Within r²SCAN, A15 OsMo3 is found to have a volume of the conventional unit cell (Z = 2) of 122.7 Å³. Mo2Ta2Se5Te3 (P3m1) was studied in r2SCAN+rVV10, where its unit cell volume equals 279.9 Å³ and its number of formula units Z equals 1. Sn2TiO4 (P42/mbc) was studied in HSE, where its volume of the conventional unit cell equals 431.1 Å³ and its number of atoms in the cell equals 28. Al2PtLu (Cmcm) was studied in GGA-PBEsol, where its conventional cell volume equals 286.7 Å³ and its number of formula units Z equals 4. Within r²SCAN, AgNb5 (Cmmm) is found to have a cell volume V of 213.6 Å³ and a number of atoms in the cell of 12. Within HSE, V2CSb (P63/mmc) is found to have a conventional cell volume of 106.6 Å³ and a number of formula units Z of 2. Within r²SCAN, delafossite CuGaO2 (R-3m) is found to have a unit cell volume (hexagonal axes) of 131.7 Å³, a number of formula units Z of 3 and a volume per atom of 10.97 Å³. CdZn2SSe2 (P1) was studied in GGA-PBEsol, where its unit cell volume equals 276.9 Å³ and its number of formula units Z equals 2. ordered Mg0.5Cd0.5PbO2 (P4mm) was studied in GGA-PBEsol, where its unit cell volume (8 atoms) equals 128.7 Å³ and its volume per atom equals 16.08 Å³. Within rev-vdW-DF2, AlHfNi6 (P-6m2) is found to have a conventional cell volume of 95.82 Å³ and a number of atoms in the cell of 8. Within DFT-LDA, Ga2PSb (P3m1) is found to have a unit cell volume of 94.44 Å³ and a number of formula units Z of 1. Sc2GaN3 (C2/m) was studied in BEEF-vdW, where its unit cell volume equals 264.9 Å³ and its number of formula units Z equals 4.